Calculated properties

compound & symmetry & system & expt. & method & remark & result \\
\hline
tin(II) telluride & P3m1, no. 156 & - & SnTe (NaCl structure (B1), Fm-3m): formation enthalpy = -61.2 kJ/mol, or -0.317 eV/atom (298 K) & rev-vdW-DF2 & - & formation energy from the elements -0.22 eV per atom \\
half-Heusler YAuPb & - & free carriers (electrons) & - & HSE06 + spin-orbit coupling & - & S (900 K, doping 1e+18 cm⁻³) -47 uV/K; S (900 K, doping 1e+19 cm⁻³) -50 uV/K; S (900 K, doping 1e+20 cm⁻³) -84 uV/K; S (900 K, doping 1e+21 cm⁻³) -98 uV/K \\
Sc2ZrSiP2S12 & P-1, no. 2 & - & - & r2SCAN+rVV10 & - & formation energy from the elements -1.11 eV per atom \\
Si5GeSn4 & R3m & - & - & MS0 & doubtful: it includes the strain energy of another functional's geometry & formation energy from the elements 0.17 eV per atom \\
sodium manganese dioxide & Pmmn, no. 59 & at 600 K & - & r2SCAN+U & - & 50% quantile of the κL-weighted phonon frequency distribution 144 cm⁻¹; 90% quantile of the κL-weighted phonon frequency distribution 493 cm⁻¹ \\
MnZn3Te4 (manganese zinc telluride) & R3m, no. 160 & spins 120° spiral & - & HSE & - & maximum spin magnetic moment on a single atom 4.423 μB \\
Y2FeCrO6 & P21/c & - & - & r2SCAN+U & - & me* 3.60 m_e \\
Ca5Cu intermetallic & P4/mmm, no. 123 & - & - & HSE & - & theoretical energy gap 0.00 eV \\
AlRuAs & P4/nmm & - & - & MACE-MPA-0 (machine-learned potential) & - & bulk modulus B0 112 GPa \\
amorphous Hf73Nb17La10 oxide & - & - & - & r2SCAN+rVV10 & a learned potential made the glass; this method failed its lab check; its conductivities tend to be low & vibrational thermal conductivity at 100 K in the Allen–Feldman model 0.406 W/(m K); vibrational thermal conductivity at 150 K in the Allen–Feldman model 0.555 W/(m K); vibrational thermal conductivity at 200 K in the Allen–Feldman model 0.667 W/(m K); vibrational thermal conductivity at 250 K in the Allen–Feldman model 0.749 W/(m K); vibrational thermal conductivity at 400 K in the Allen–Feldman model 0.881 W/(m K); vibrational thermal conductivity at 500 K in the Allen–Feldman model 0.923 W/(m K) \\
glassy Si-O-N (N/(N+O) = 0.05) & - & - & - & r2SCAN+rVV10 & a learned potential made the glass; the cells have voids; this method failed its lab check; its conductivities tend to be low & vibrational thermal conductivity at 600 K in the Allen–Feldman model 1.17 W/(m K) \\
RuSbS & P21/c, no. 14 & (001) surface & - & r²SCAN & - & E_surf 1.18 J/m2 \\
LiRhSnO4 (lithium rhodium tin oxide) & Imma, no. 74 & - & - & r²SCAN & - & energy above the convex hull 0.0 meV per atom; crystal binding energy relative to isolated atoms 4.72 eV per atom; theoretical density 5.93 g/cm3; formation energy with SOC -1.624 eV per atom \\
SrLaNiTaO6 & Cm, no. 8 & - & - & HSE & - & largest sphere-integrated Ni moment magnitude 1.73 μB \\
MgCo6P4 (magnesium cobalt phosphide) & P-6m2, no. 187 & - & - & r²SCAN & - & average vibrational frequency of the magnesium atoms 236 cm⁻¹; average vibrational frequency of the cobalt atoms 230 cm⁻¹; average vibrational frequency of the phosphorus atoms 349 cm⁻¹ \\
U2RhC2 (uranium rhodium carbide) & I4/mmm, no. 139 & - & - & r²SCAN & - & interband ε2 averaged over 800–2500 nm 36 \\
Ca5PdAu4 & P4/mmm & - & - & r²SCAN & - & formation energy from the elements -0.79 eV per atom \\
film of trigonal BaMg2Sb2(10-11) on orthorhombic Si2N2O(010) & - & - & - & r2SCAN+rVV10 with HSE06 band edges & - & valence band offset of BaMg2Sb2 with respect to Si2N2O 2.75 eV; conduction band offset of BaMg2Sb2 with respect to Si2N2O -2.73 eV \\
AcBeH5 (actinium beryllium hydride) & R-3c, no. 167 & - & - & r²SCAN & - & electric field gradient Vzz at Ac -0.95 ×10²¹ V/m²; Ac-site field-gradient asymmetry parameter 0.00; electric field gradient Vzz at Be 0.42 ×10²¹ V/m²; Be-site field-gradient asymmetry parameter 0.00; size of the Be NMR quadrupolar coupling CQ 0.533 MHz; frequency of the uppermost Be NQR line 0.267 MHz \\
In2GaN3 (indium gallium nitride) & P-3m1, no. 164 & - & - & GGA-PBEsol & - & lowest Γ-point phonon frequency excluding acoustic modes (imaginary reported as negative) 105.5 cm⁻¹; mean κ_lat (T = 300 K) 3.725 W/(m K); 300 K lattice thermal conductivity (LTC) transverse to the c axis 3.637 W/(m K); c-axis lattice thermal conductivity at room temperature 3.900 W/(m K); average lattice thermal conductivity of the isotopically pure crystal at room temperature 3.728 W/(m K) \\
CaEuReH6 & F-43m & - & - & HSE & - & theoretical Eg^dir 0.82 eV \\
RbTc4O8 (rubidium technetium oxide) & I4/m, no. 87 & - & - & r²SCAN & - & largest atom-resolved magnetic moment 1.46 μB; saturation magnetization 0.00 T; abs(P(EF)) 0.00 %; energy change from FM to the most stable non-FM ordering -138 meV per magnetic atom \\
YC2/β-Ga2O3(-201) Schottky junction & - & - & - & r²SCAN & - & interface energy -1.78 J/m2 \\
LiBaScF6 & P-31c & - & - & r2SCAN shifted to the HSE06 gap & - & RI at 589 nm (polarization ⊥ c) 1.46; RI at 589 nm (along c) 1.47 \\
C4H6F4Li2N2O11S4 & P-1, no. 2 & - & - & r2SCAN+rVV10 & - & average volume of lithium atoms by Bader partitioning 3.1 Å³; average volume of carbon atoms by Bader partitioning 7.5 Å³; average volume of nitrogen atoms by Bader partitioning 15.8 Å³; average volume of hydrogen atoms by Bader partitioning 6.2 Å³; average volume of sulfur atoms by Bader partitioning 4.0 Å³; average volume of oxygen atoms by Bader partitioning 17.2 Å³ \\
Ba2Ge5Si3O18 & P-6, no. 174 & - & - & r²SCAN & signs depend on the cell's orientation & electronic part of the linear electro-optic coefficient r22 -0.10 pm/V; electronic part of the linear electro-optic coefficient r11 -0.02 pm/V \\
RbKAgAs (rubidium potassium silver arsenide) & Ama2, no. 40 & - & - & r2SCAN+rVV10 & - & formation energy from the elements -0.47 eV per atom \\
Zr5InPb3 & P63/mcm & (10-10) surface & - & r²SCAN & on (10−10), next to Zr & dissociation barrier of adsorbed NH3 (r2SCAN) 0.76 eV; ETS(NH3 dissociation, r²SCAN) -0.255 eV \\
AcCoNbO6 (actinium cobalt niobium oxide) & C2, no. 5 & - & - & r2SCAN+U & - & Co-site μ_spin magnitude (incl. SOC) 0.99 μB \\
C15H16AgN3O3S & P-1, no. 2 & (110) surface, 2 H (out of C2H5S) termination above half a plane of C, C2H3S (out of C2H5S) and C3H, from the bulk band edges & - & r2SCAN+rVV10 & - & CBM depth below vacuum 2.26 eV \\
LaV(PO4)2 & C2/m & - & - & r2SCAN+U & - & electric field gradient Vzz at La -20.2 ×10²¹ V/m²; La-site field-gradient asymmetry parameter 0.03; size of the La NMR quadrupolar coupling CQ 100 MHz; frequency of the uppermost La NQR line 21.5 MHz; electric field gradient Vzz at V -8.46 ×10²¹ V/m²; V-site field-gradient asymmetry parameter 0.49 \\
C16H14N2O2S & P-1 & - & - & r2SCAN+rVV10 & - & average volume of carbon atoms by Bader partitioning 9.3 Å³; average volume of hydrogen atoms by Bader partitioning 6.7 Å³; average volume of oxygen atoms by Bader partitioning 15.3 Å³; average volume of nitrogen atoms by Bader partitioning 15.5 Å³; average volume of sulfur atoms by Bader partitioning 24.9 Å³ \\